Simulation summary

PBEsol predicts that AlB2-type HfB2 (#191) has a conventional cell volume of 29.19 Å³ and a number of formula units Z of 1.
r2SCAN gives MnCo2NiN (#123) a conventional cell volume (Z = 1) of 53.05 Å³.
LAK predicts that CsRb2Al3Si14 (#148) has a conventional cell volume (hexagonal axes, Z = 6) of 2687 Å³ and a volume per atom of 22.39 Å³.
HSE06 predicts that Bi2O2S (#164) has a conventional cell volume (Z = 1) of 91.61 Å³ and a volume per atom of 18.32 Å³.
r2SCAN gives SrMg2Ag3 (P6/mmm) a conventional cell volume (Z = 1) of 136.6 Å³ and a volume per atom of 22.76 Å³.
r2SCAN predicts that BaSrTa2N2S4 (#107) has a conventional cell volume of 406.5 Å³ and a number of formula units Z of 2.
r2SCAN predicts that SrIn(PO4)2 (C2/m) has a conventional cell volume (24 atoms) of 331.0 Å³ and a volume per atom of 13.79 Å³.
r²SCAN+rVV10 gives LaNCl (C2/m) a conventional cell volume (Z = 4) of 259.7 Å³ and a volume per atom of 21.64 Å³.
r2SCAN predicts that In3PAsSb (#44) has a conventional cell volume of 355.8 Å³ and a number of atoms in the cell of 12.
HSE06 gives TaGe2 (I4/mmm) a conventional cell volume of 96.15 Å³ and a number of atoms in the cell of 6.
PBEsol predicts that ordered HfSi0.25Ge0.75 (#6) has a conventional cell volume of 140.1 Å³ and a number of atoms in the cell of 8.
PBEsol predicts that CuAu-ordered InGaSb2 has a conventional cell volume of 126.3 Å³, a number of formula units Z of 1 and a volume per atom of 31.57 Å³.
PBEsol gives Ba3CuGa2 (#15) a conventional cell volume (24 atoms) of 757.9 Å³.
r2SCAN predicts that KScTe2O8 (C2/c) has a conventional cell volume of 591.4 Å³ and a number of formula units Z of 4.
MACE-MPA-0 (machine-learned potential) gives AuMnC2O6 (#148) a conventional cell volume (hexagonal axes) of 351.7 Å³ and a number of atoms in the cell of 30.
PBEsol gives WRu3 (#44) a conventional cell volume of 111.3 Å³, a number of atoms in the cell of 8 and a volume per atom of 13.91 Å³.